According to r2SCAN+rVV10, Nd2Br3 in C2/m has a volume of the unit cell of 639.2 Å³ and a number of formula units Z of 4.

According to r2SCAN-L, tetragonal Rh2LaB2N in I4/mmm has a volume of the unit cell (Z = 2) of 152.7 Å³.

According to GGA-PBEsol, rhombohedral AlGa4P5 in R3m has a volume of the unit cell (hexagonal axes) of 604.8 Å³ and a number of atoms in the cell of 30.

According to r²SCAN, Ba3MoS6 in P1 has a volume of the unit cell of 2270 Å³ and a number of formula units Z of 8.

At the GGA-PBEsol level, tetragonal Ag4Pd2Ba in I4/mmm shows a volume of the unit cell of 269.3 Å³ and a number of atoms in the cell of 14.

At the r²SCAN level, Ca2PdAgP2 in Amm2 shows a volume of the unit cell of 245.4 Å³, a number of atoms in the cell of 12 and a volume per atom of 20.45 Å³.

At the HSE06+D3 level, monoclinic CdHg2Cl4 in C2/m shows a volume of the unit cell (Z = 2) of 360.9 Å³.

At the GFN1-xTB (tight binding) level, tetragonal InAlP2 in P-4m2 shows a volume of the unit cell of 95.00 Å³, a number of formula units Z of 1 and a volume per atom of 23.75 Å³.

According to r2SCAN+rVV10, tetragonal AlAgSiSe4 in I-4 has a volume of the unit cell of 338.7 Å³ and a number of formula units Z of 2.

According to rev-vdW-DF2, trigonal Mo4S4SeTe3 in P3m1 has a volume of the unit cell of 249.4 Å³ and a number of formula units Z of 1.

At the r²SCAN level, KPb in I41/acd shows a volume of the unit cell (Z = 32) of 2566 Å³ and a volume per atom of 40.10 Å³.

At the r²SCAN level, hexagonal Rh6ZrGe3P in P-6m2 shows a volume of the unit cell (11 atoms) of 161.9 Å³.

According to r²SCAN, orthorhombic RuMoSr2Ba2O8 in Amm2 has a volume of the unit cell (28 atoms) of 409.3 Å³.

At the HSE06 level, NaIF6 in R-3 (remark: doubtful: it relaxed to a cell whose proportions differ from the given one's by over 8%) shows a volume of the unit cell (hexagonal axes, Z = 3) of 466.2 Å³.

According to r2SCANh, rhombohedral Cr2Sr3O8 in R-3m has a volume of the unit cell (hexagonal axes, 39 atoms) of 536.6 Å³.

According to rev-vdW-DF2, monoclinic Sn2TiZrTe8 in Cm has a volume of the unit cell (24 atoms) of 739.3 Å³ and a volume per atom of 30.81 Å³.